Simulation summary

NbRuCoGa (space group F-43m, #216) | PET-OMat-S (machine-learned potential) | unit cell volume (Z = 4): 228.4 Å³